DFT results

| Formula | Symmetry | Case | Theory | Remark | Result |
|---|---|---|---|---|---|
| Y4Te7 | P-42m | - | r2SCAN+rVV10 | - | formation enthalpy -1.50 eV per atom |
| (La0.625Gd0.375)2O3 | Ia-3 | substitutionally disordered alloy | r²SCAN | - | average magnitude of the local Gd spin moment (atomic spheres) 6.86 μ_B |
| Na2ICl | R-3m | - | r2SCAN+rVV10 | - | number of electrons in occupied 5p states per I atom 5.7; centroid of the occupied I 5p PDOS (E_VBM = 0) -1.20 eV; number of electrons in occupied 3p states per Cl atom 5.8; centroid of the occupied Cl 3p PDOS (E_VBM = 0) -2.70 eV |
| Ba3Au2Hg2As4 | P-3m1 | - | MACE-MPA-0 (machine-learned potential) | - | volume per atom 28.3 A^3/atom |
| C10H7BrN2 | P21/c | - | r2SCAN+rVV10 | - | hole eff. mass (9° from [10−1]) 11 m0; hole effective mass along [101] 20 m0 |
| Ni2RhNb | P4/mmm | - | r²SCAN | - | lowest optical phonon frequency at Γ (imaginary shown as negative) 147.1 cm^-1; phonon-induced electrical resistivity parallel to the basal plane at 300 K 9.146 μΩ·cm; 300 K lattice-scattering resistivity along c 9.636 μΩ·cm; electron-phonon coupling constant λ 0.075; conduction-electron mean free path at 300 K 54.10 nm |
| tetragonal yttrium tetraboride (001)/orthorhombic Nb2B3 (010) | - | - | r2SCAN+rVV10 | - | ideal work of separation (W_sep) 4.82 J/m2; minimum distance across the interface d_min 1.73 angstrom; contact potential 0.57 eV |
| NbTeI3 | P2/c | - | r2SCAN+rVV10 | - | volume per atom 35.7 A^3/atom |
| ZnBi2O4 | C2/m | - | r²SCAN | - | volume per atom 15.1 A^3/atom |
| NbScSr2O6 | P2_1/c | - | r²SCAN | - | modulus of rigidity (G) 88.9 GPa; elastic modulus 226 GPa; Poisson's ratio (μ) 0.27; crystal density 5.19 g/cm³; bulk modulus −V(∂P/∂V) 162 GPa; universal elastic anisotropy (AU) 0.03 |
| InZnAgTe3 | Cm | Pm incorporated on the Ag sublattice, at the chemical potential limit most favorable to the defect | r2SCAN+rVV10 with HSE06 band edges | further charges may be stable | formation energy ΔEf with the Fermi level at the center of the bandgap 2.53 eV |
| P63/mmc Mg(10-10) on I4/mmm Nd2O2Te(103) | - | - | r2SCAN+rVV10 | this method failed a lab check: work of separation | ideal work of separation (W_sep) 0.838 J/m2 |
| LiHgNpCl6 | P312 | - | r2SCAN+rVV10 | - | theoretical band-gap energy 0.64 eV |
| amorphous Si72Ba28 oxynitride with 40% N | - | - | r2SCAN+rVV10 | a learned potential made the glass | Cahill-Watson-Pohl minimum thermal conductivity at T = 300 K 0.94 W/mK; Cahill–Pohl κ_min in the high-temperature limit 1.1 W/mK; compressional wave velocity 5.43 km s⁻¹; shear sound velocity 2.99 km s⁻¹ |
| Bi2ZnK2Cs2 | R-3m | - | r2SCAN shifted to the HSE06 gap + spin-orbit coupling | - | theoretical absorption onset energy minus bandgap 0.52 eV; direct absorption edge (α = 10 μm⁻¹) 1.86 eV; α_dir(589 nm) 18 per μm; ideal solar cell efficiency for a 0.5 μm thick absorber with direct absorption only 19.1 % |
| MgSrBaSi2O7 | P2_1 | for T = 300 K | r²SCAN | - | median mean free path Λ of thermal energy carriers 31 nm; median velocity of the phonons responsible for heat conduction 2.8 km s⁻¹; median τph (heat carriers) 11 ps |
| Sn5SSe3Te | R3m | - | SevenNet-l3i5 (machine-learned potential) | - | elastic stiffness c44 17.12 GPa; ν_VRH 0.322; longitudinal wave speed cL in a polycrystal 3.059 km s⁻¹; shear sound speed (polycrystalline) 1.569 km s⁻¹; θD from elastic constants 171.4 K |
| Zn2SeS | P3m1 | Al incorporated on the Zn sublattice, on the 1b lattice site, (x, y, z) = (1/3, 2/3, 0.48) | HSE06 | - | ε(+/0) − Ev 2.63 eV; donor ionization energy (+/0) 0.03 eV |
| Au2SeS | Cm | - | r2SCAN + spin-orbit coupling | The undoped crystal's own electrons and holes change the coefficient by 10 μV/K or more up to 10¹⁸ per cm³ at 300 K, up to 10¹⁹ at 600 K and up to 10²⁰ at 900 K, and the second set's often at heavier doping and lower temperature too. Those values, of which some even have their sign reversed, hang on the gap, and on giving electrons and holes the same relaxation time. r2SCAN usually makes a gap too narrow. HSE06 gives these bands a gap of 0.55 eV | intrinsic electrical conductivity in the most conductive direction divided by the relaxation time at 300 K 0.052 ×10¹⁸ per Ω m s; intrinsic electrical conductivity in the most conductive direction divided by the relaxation time at 600 K 1.4 ×10¹⁸ per Ω m s; intrinsic electrical conductivity in the most conductive direction divided by the relaxation time at 900 K 5.1 ×10¹⁸ per Ω m s; σ2/τ (undoped, 300 K) 0.042 ×10¹⁸ per Ω m s; σ2/τ (undoped, 600 K) 1.2 ×10¹⁸ per Ω m s; σ2/τ (undoped, 900 K) 4.5 ×10¹⁸ per Ω m s |
| Zn4SSe3 | P3m1 | at 3 GPa | r²SCAN | - | theoretical band-gap energy 2.13 eV |
| TaTi | P2_1/m | - | r²SCAN | - | volume per atom 17.6 A^3/atom |
| Cr2GdLiO8 | I-4m2 | - | r²SCAN | - | electron effective mass for density of states calculations 0.75 m0; effective density of states in the conduction band at 300 K 1.6e+19 cm⁻³; energy offset of the next same-spin conduction band 0.43 eV; energy of the opposite-spin conduction band minimum above the CBM 0.08 eV; hole effective mass mh* 5.2 m0; effective hole mass for density of states calculations 5.4 m0 |
| Al2GaAs3 | Cc | for T = 300 K | r²SCAN | - | lattice thermal conductivity κL 41 W/mK; κ_lat without phonon-isotope scattering 41 W/mK; lattice thermal conductivity including grain-boundary scattering (100 nm grains) 12 W/mK; lattice contribution to the thermal diffusivity 25 mm²/s; CV per unit volume 1.63 MJ/(m³ K); heat-capacity-weighted phonon–phonon linewidth in per cent of frequency 0.32 |
| platinum diselenide | R-3m | holes | r2SCAN + spin-orbit coupling | The undoped crystal's own electrons and holes change the coefficient by 10 μV/K or more up to 10¹⁹ per cm³ at 300 K, up to 10²⁰ at 600 K and up to 10²⁰ at 900 K, and the second set's often at heavier doping and lower temperature too. Those values, of which some even have their sign reversed, hang on the gap, and on giving electrons and holes the same relaxation time. r2SCAN usually makes a gap too narrow. HSE06 gives these bands a gap of 0.46 eV | 900 K Seebeck coefficient when doped to 1e+18 carriers per cubic centimeter -129 uV/K; 900 K Seebeck coefficient when doped to 1e+19 carriers per cubic centimeter -116 uV/K; 900 K Seebeck coefficient when doped to 1e+20 carriers per cubic centimeter 19 uV/K; 900 K Seebeck coefficient when doped to 1e+21 carriers per cubic centimeter 89 uV/K |